DFT results

- rock-salt quicklime (Fm-3m): TDDFT on the F centre (PBE0, in an embedded cluster) mean F-band absorption energy E<sub>abs</sub> from time-dependent DFT 3.79 eV, TD-DFT energy of the lowest component of the F-centre absorption band 3.79 eV, F-center band splitting (TDDFT) 0.00 eV